DFT results

Task: estimate the r²SCAN+rVV10 with HSE06 band edges result for CsCl-type ThTe(110) on top of C-type Pr2O3(110) (remark: this method failed a lab check: a barrier's change between two metals on one substrate; 4f levels left out).
Answer: n-type Schottky barrier 0.99 eV and p-type Schottky barrier 4.06 eV

Task: estimate the r²SCAN+U result for AlCu3O6 in C2/m.
Answer: magnetization M 0.00 μ_B/atom

Task: estimate the r²SCAN result for Sc2MgMnC in P4/mmm.
Answer: Mg quadrupolar coupling magnitude 1.54 MHz, highest nuclear quadrupole resonance frequency of magnesium 0.463 MHz, manganese electric field gradient (V_zz) -12.5 ×10²¹ V/m², (V_xx − V_yy)/V_zz at the Mn site 0.00, Mn quadrupolar coupling magnitude 99.8 MHz and highest nuclear quadrupole resonance frequency of manganese 29.9 MHz

Q: What does r²SCAN give for Al4Hf3Ti2 in C2/m?
A: The average imaginary part of the interband relative permittivity (800–2500 nm) is 37.

Q: What does r²SCAN + spin-orbit coupling give for Li4CoSiO6 in C2?
A: The magnetic anisotropy energy density is 0.41 MJ/m³, the E_MAE is 0.24 meV per magnetic atom and the magnetic polarization J (spin only) is 0.13 T.

Q: What does r²SCAN+rVV10 give for Br6Cd2Sr in C2/m?
A: The electron effective mass is 0.41 m0.

Task: estimate the r²SCAN result for ordered Mg0.2Zn0.8Ga in C2/m.
Answer: interband imaginary permittivity ε″ at 0.5 eV 108, interband imaginary permittivity ε″ at 0.75 eV 97, interband imaginary permittivity ε″ at 1 eV 67, interband imaginary permittivity ε″ at 1.25 eV 60, interband imaginary permittivity ε″ at 1.5 eV 50 and interband imaginary permittivity ε″ at 2 eV 39

Q: What does r²SCAN give for the (100) surface of C2NiTm in Amm2 (top layer Tm, then NiC2 and, on the other side, top layer NiC2, then Tm)?
A: The mean specific surface energy is 1.97 J/m2 and the tensile surface stress averaged over both faces and all in-plane directions is 0.6 N/m.

Q: What does r²SCAN+rVV10 give for a self-localized hole in HgSe3Zn2 in Cc (remark: no self-trapped carrier was found)?
A: The energy gain upon self-trapping is 0.00 eV.

Q: What does r²SCAN0 give for GeO5Sr3 in P4/ncc?
A: The static dielectric constant κ is 12.1.

Task: estimate the r²SCAN+rVV10 result for C14H10N4S2 in P21/c.
Answer: average C Bader charge 0.26 e, average H Bader charge 0.11 e, average N Bader charge -1.32 e and average S Bader charge 0.25 e

Task: estimate the r²SCAN, against HSE06's band edges result for a vanadium atom occupying a Si lattice site in 6H-silicon carbide in P63mc.
Answer: E_C − E_D 1.38 eV, energy of the defect's acceptor level (E_VBM = 0) 2.24 eV, defect-related photoluminescence (PL) peak energy 1.23 eV and classical carrier capture barrier ΔE_b 1.27 eV

Q: What does HSE06 give for K4CeBi3S8 in R-3m?
A: The calculated band gap is 2.41 eV.

Task: estimate the r²SCAN+rVV10 result for CaSc5Bi6 in C2/m.
Answer: occupation n_3d per Sc atom 1.7, centroid of the occupied Sc 3d PDOS (E_F = 0) -1.61 eV, occupation n_6s per Bi atom 1.7, centroid of the occupied Bi 6s PDOS (E_F = 0) -10.49 eV, occupation n_6p per Bi atom 4.1 and centroid of the occupied Bi 6p PDOS (E_F = 0) -1.95 eV

Q: What does r²SCAN+U give for ferrous orthosilicate olivine (for T = 600 K)?
A: The third-order force as a percentage of the second-order force for classical thermal displacements is 20, the % of heat-carrying phonon scattering from 4ph processes is 18 and the wave-like tunneling share of κ_L in percent is 33.

Task: estimate the HSE06 result for HgLu2S4 in Fd-3m.
Answer: calculated minimum direct energy gap 1.22 eV, calculated band gap in the presence of spin-orbit coupling 1.17 eV and calculated minimum direct band gap with spin-orbit coupling 1.17 eV